DFT results

crystal  symmetry  system  theory  remark  result
Ba$_4$SrF$_{10}$  I4/m  -  DFT (r2SCAN)  -  298 K rms displacement ⟨u_c²⟩^(1/2) of barium atoms 0.089 Å; r.m.s. amplitude of thermal vibration of Ba transverse to the c-axis at T = 298 K 0.090 Å; 298 K rms displacement ⟨u_c²⟩^(1/2) of strontium atoms 0.090 Å; r.m.s. amplitude of thermal vibration of Sr transverse to the c-axis at T = 298 K 0.090 Å; 298 K rms displacement ⟨u_c²⟩^(1/2) of fluorine atoms 0.112 Å; r.m.s. amplitude of thermal vibration of F transverse to the c-axis at T = 298 K 0.112 Å
Ba3SnN  P63/mmc  -  hybrid DFT (HSE06)  the magnetic order is undecided  net spin moment 0.18 μB/atom
Y3Mg3RhCu2  P-62m  -  DFT (r2SCAN)  -  DOS at the Fermi level 0.94 per eV per atom
Ba$_{10}$Ge$_7$O$_3$  P$\bar{6}$m2  -  r²SCAN+rVV10  -  cell volume per atom 30.2 A^3/atom
C$_{12}$H$_{11}$N$_3$O$_5$  P2$_1$  -  r²SCAN+rVV10  -  distance to the convex hull 290 meV/atom; atomization energy per atom 5.02 eV/atom; density ρ 1.60 g/cm3
ScMn  P4/mmm  -  DFT (r2SCAN)  -  density ρ 4.27 g/cm3; atomization energy per atom 3.68 eV/atom; Fermi-level density of states 0.765 per eV per atom
LiTiSi2O6  C2/c  -  r²SCAN+U  -  T$_{Curie}$ 2.4 K; magnetic ordering temperature in the mean-field approximation 4.5 K; asymptotic Curie temperature 4.5 K; spin wave (SW) bandwidth W$_{SW}$ 4.5 meV; spin stiffness D 5.4 meV Å²; exchange stiffness 0.02 pJ/m
ScIr$_2$Ga$_4$  R$\bar{3}$m  -  hybrid DFT (HSE06)  -  ΔH$_f$ -0.75 eV/atom
RbCuH$_2$F$_8$  C2/m  -  r²SCAN+SOC  -  valence-band spin splitting 0.00 meV; α (VB spin splitting) 0.00 eV Å; CB spin splitting 0.00 meV; conduction-band spin-splitting coefficient α 0.00 eV Å
Sc$_4$GeN$_3$  P6$_3$/mmc  -  r²SCAN+rVV10  -  ΔH$_f$ -1.90 eV/atom
ErWB4  Cmmm  -  DFT (r2SCAN)  -  cell volume per atom 10.4 A^3/atom
TaRuPd$_2$  P4/mmm  -  DFT (r2SCAN)  metallic, and in good metals electrons carry most of the heat  Pugh's ductility index (B/G) 2.08; longitudinal sound velocity v$_L$ 5.49 km s⁻¹; shear wave velocity 2.97 km s⁻¹; average speed of sound 3.32 km s⁻¹; Debye temperature θ$_D$ 401 K; minimum phonon thermal conductivity 1.1 W m⁻¹ K⁻¹
CsK(ClO$_4$)$_2$  R$\bar{3}$m  -  DFT (r2SCAN)  without LO-TO splitting  highest phonon wavenumber at q = 0 (without LO–TO splitting) 1142 cm^-1
ZrSnS$_3$  Pnma  electron carriers  r²SCAN+SOC  The undoped crystal's own electrons and holes change the coefficient by 10 μV/K or more up to 10¹⁸ per cm³ at 900 K, and the second set's often at heavier doping and lower temperature too. Those values hang on the gap, and on giving electrons and holes the same relaxation time. r2SCAN usually makes a gap too narrow. HSE06 gives these bands a gap of 1.52 eV  900 K Seebeck coefficient when doped to 1e+18 carriers per cubic centimeter -654 μV/K; 900 K Seebeck coefficient when doped to 1e+19 carriers per cubic centimeter -507 μV/K; 900 K Seebeck coefficient when doped to 1e+20 carriers per cubic centimeter -310 μV/K; 900 K Seebeck coefficient when doped to 1e+21 carriers per cubic centimeter -127 μV/K
Mg$_2$Ag$_3$Ga  P2/m  -  DFT (r2SCAN)  -  reflectance at 450 nm 75 %; reflectance at 550 nm 71 %; reflectance at 633 nm 70 %; reflectance at 650 nm 70 %
Sc$_5$TiPt$_6$  Immm  -  DFT (r2SCAN)  -  mean Bader atomic volume of scandium 10.2 Å^3; mean Bader atomic volume of titanium 9.2 Å^3; mean Bader atomic volume of platinum 24.9 Å^3